BaSi3P2S4 (space group P1)
functional: r2SCAN+rVV10
density: 3.09 g/cm³
energy above competing phases: 82 meV/atom
cohesive energy: 4.50 eV/atom

Na2Pd3O7 (space group C2/m)
functional: r²SCAN
density: 5.24 g/cm³
cohesive energy: 3.67 eV/atom